{"compound": "NbAu", "space_group": "P4/mmm", "method": "DFT (r2SCAN)", "electronic density of states N(E_F) with SO coupling [per eV per atom]": 0.75}
{"compound": "trivanadium tetrasulfide", "space_group": "P6_3/m", "system": "N_S center (4-fold site), substituted fraction x = 1/16", "method": "PBEsol+DMFT", "largest persistent d-electron local moment in the paramagnet [μB]": 0.425, "largest equal-time local magnetic moment of any d shell [μB]": 1.879}
{"compound": "ErAu3", "space_group": "Pmmn", "method": "DFT (r2SCAN)", "G-modulus [GPa]": 33.1, "Young's modulus (Y) [GPa]": 90.9, "negative ratio of transverse to axial strain": 0.37, "ρ [g/cc]": 16.3, "bulk modulus (K) [GPa]": 119, "universal anisotropy index A^U": 0.63}
{"compound": "a-As41Ge22S37", "method": "r²SCAN+rVV10", "remark": "a learned potential made the glass; its conductivities tend to be high", "Cahill-Pohl minimum thermal conductivity at 300 K [W/(m·K)]": 0.38, "Cahill-Pohl lower limit to the thermal conductivity at high T [W/(m·K)]": 0.39, "longitudinal sound velocity v_l [km/s]": 2.89, "transverse sound velocity v_t [km/s]": 1.63}
{"compound": "LaPd2Ge", "space_group": "Pnma", "method": "DFT (r2SCAN)", "nearest-neighbour Pd–Ge distance [angstrom]": 2.57, "nearest-neighbour La–Pd distance [angstrom]": 3.05}
{"compound": "LaHfBi3", "space_group": "Pbcm", "method": "r²SCAN+rVV10", "ΔE_f [eV per atom]": -0.7}
{"compound": "CuNiCoSe4", "space_group": "Imma", "method": "DFT (r2SCAN)", "remark": "metallic, and in good metals electrons carry most of the heat", "B/G ratio": 2.68, "longitudinal sound velocity [km/s]": 4.69, "transverse sound velocity [km/s]": 2.34, "mean sound velocity v_m [km/s]": 2.63, "T_D [K]": 299, "lower limit of lattice thermal conductivity [W/(m·K)]": 0.76}
{"compound": "La4SiPTe2", "space_group": "P2/m", "method": "r²SCAN+rVV10", "electron occupation of the 5d subshell per lanthanum atom": 2.0, "electron occupation of the 4f subshell per lanthanum atom": 0.2, "occupied La 4f band centre relative to E_F [eV]": -2.01, "electron occupation of the 3p subshell per silicon atom": 3.0, "occupied Si 3p band centre relative to E_F [eV]": -1.29, "electron occupation of the 3p subshell per phosphorus atom": 3.8}
{"compound": "Bi2FeScO6", "space_group": "P2_1", "method": "a switching path (energies and Berry phases in r²SCAN+U)", "intrinsic ferroelectric switching field E_sw [MV/cm]": 6.5}
{"compound": "TiFe3Rh4", "space_group": "P4/mmm", "method": "DFT (r2SCAN)", "logarithmic derivative of the magnetic moment with respect to volume": 0.32, "bulk modulus (K) [GPa]": 206}
{"compound": "ordered LiNbSe0.5S1.5", "space_group": "P3m1", "system": "at a temperature of 600 K", "method": "DFT (r2SCAN)", "κ_L along a in a single 100 nm grain [W/(m·K)]": 5.3, "b-axis lattice thermal conductivity of a single 100 nm grain [W/(m·K)]": 5.3, "lattice thermal conductivity κ_L of an individual 100 nm crystallite along the c axis [W/(m·K)]": 0.60}
{"compound": "BaPd3Ge", "space_group": "Imma", "method": "DFT (r2SCAN)", "ρλ along the worst axis [×10⁻¹⁶ Ω m²]": 23.9}
{"compound": "Y2Ga3Al", "space_group": "Fmmm", "method": "DFT (r2SCAN)", "ρλ along the worst axis [×10⁻¹⁶ Ω m²]": 21.4}
{"compound": "Im-3m Na(110) on F-43m ScPdSb(110)", "method": "r²SCAN+rVV10", "shortest distance across the interface [angstrom]": 2.86, "interfacial dipole shift [eV]": -1.16}
{"compound": "C2H8Br3CuNO", "space_group": "P-1", "system": "(011) surface, ending in Cu over OH, from the bulk band edges", "method": "r²SCAN+rVV10", "surface ionization potential [eV]": 6.5}
{"compound": "Tl2SrPaBr8", "space_group": "P2/m", "method": "r²SCAN+rVV10", "calculated smallest direct gap [eV]": 1.16, "calculated band gap including spin-orbit coupling [eV]": 0.93}
{"compound": "Gd3Si2S8At", "space_group": "C2/c", "method": "DFT (r2SCAN)", "silicon electric field gradient (V_zz) [×10²¹ V/m²]": -1.05, "quadrupole asymmetry parameter for silicon": 0.36, "astatine electric field gradient (V_zz) [×10²¹ V/m²]": -53.3, "quadrupole asymmetry parameter for astatine": 0.28}
{"compound": "Pd3GaSb", "space_group": "P2_1/m", "method": "DFT (r2SCAN)", "electronic density of states N(E_F) with SO coupling [per eV per atom]": 0.31}
{"compound": "Ca2Sb", "space_group": "I4/mmm", "method": "hybrid DFT (HSE06)", "m_h* in the heaviest direction [mₑ]": 1.5, "valence-band density-of-states effective mass [mₑ]": 2.7, "effective density of states in the valence band at 300 K [per cm³]": 1.1e+20}
{"compound": "Mg4CuAg3", "space_group": "P4/mmm", "method": "DFT (r2SCAN)", "unscreened Drude plasma energy [eV]": 8.37, "minimum Drude plasma frequency over polarization directions [eV]": 8.20, "lowest bulk plasmon energy [eV]": 8.76, "quasi-static Q_LSPR (−ε_1/ε_2) at 633 nm": 0.62, "solar absorptance α_s (opaque) [%]": 18, "visible light transmittance of a 10 nm film [%]": 20}
{"compound": "Na3Ba3AsP2", "space_group": "P-62m", "method": "r²SCAN+rVV10", "sodium electric field gradient (V_zz) [×10²¹ V/m²]": -0.49, "quadrupole asymmetry parameter for sodium": 0.09, "magnitude of the Na quadrupole coupling constant [MHz]": 1.23, "highest NQR transition frequency for Na [MHz]": 0.615, "barium electric field gradient (V_zz) [×10²¹ V/m²]": 12.3, "quadrupole asymmetry parameter for barium": 0.08}
{"compound": "ordered CuTe0.25Se0.5S0.25", "space_group": "I-4", "method": "DFT (r2SCAN)", "D(E_F) [per eV per atom]": 0.70}
{"compound": "Mn3Fe3Ga2", "space_group": "Pmmm", "method": "DFT (PBEsol)", "average volume per atom [Å³ per atom]": 12}
{"compound": "Ca2Au3ZnGe4", "space_group": "P-4m2", "method": "DFT (r2SCAN)", "R at λ = 450 nm [%]": 48, "R at λ = 550 nm [%]": 45, "R at λ = 633 nm [%]": 47, "R at λ = 650 nm [%]": 47}
{"compound": "Ag4HgGe2S7", "space_group": "Cc", "method": "DFT (r2SCAN)", "E_above_hull [meV atom⁻¹]": 3, "cohesive energy of the solid [eV per atom]": 3.18, "ρ [g/cc]": 5.24, "ΔH_f (incl. SOC) [eV per atom]": -0.297, "experiment": "density 5.321 g/cm³ (monoclinic, X-ray density)"}
{"compound": "4H-carborundum", "system": "at a temperature of 600 K", "method": "DFT (r2SCAN)", "median mean free path (MFP) of heat-conducting phonons [nm]": 140, "thermal-conductivity-weighted median phonon group velocity [km/s]": 7.0, "median τ_ph (heat carriers) [ps]": 17}
{"compound": "zircon gadolinium orthovanadate", "method": "DFT (r2SCAN)", "G-modulus [GPa]": 49, "Young's modulus (Y) [GPa]": 130}
{"compound": "TiB2O5", "space_group": "R3m", "method": "r²SCAN+U", "ΔE_f [eV per atom]": -2.7}
{"compound": "PaHI6", "space_group": "C2/m", "method": "r²SCAN+SOC", "E_g (r2SCAN+SOC) [eV]": 1.12}
{"compound": "TaAu", "space_group": "P4/nmm", "method": "DFT (r2SCAN)", "ε_2^inter(0.5 eV)": 32, "ε_2^inter(0.75 eV)": 23, "ε_2^inter(1 eV)": 21, "ε_2^inter(1.25 eV)": 19, "ε_2^inter(1.5 eV)": 19, "ε_2^inter(2 eV)": 25}
{"compound": "lithium hexafluoroplatinate(IV)", "space_group": "P4_2/mnm", "system": "conduction electrons", "method": "r²SCAN+SOC", "maximum power factor per unit relaxation time (PF/τ) at 300 K [×10¹⁰ W/(m K² s)]": 33, "maximum power factor per unit relaxation time (PF/τ) at 600 K [×10¹⁰ W/(m K² s)]": 34, "maximum power factor per unit relaxation time (PF/τ) at 900 K [×10¹⁰ W/(m K² s)]": 30}
{"compound": "Mo(S0.628O0.372)2", "space_group": "R3m", "system": "disordered solid solution", "method": "hybrid DFT (HSE06)", "calculated band gap including spin-orbit coupling [eV]": 1.42, "smallest vertical energy gap at the Brillouin-zone points calculated [eV]": 2.41, "calculated band gap bowing parameter [eV]": -0.44}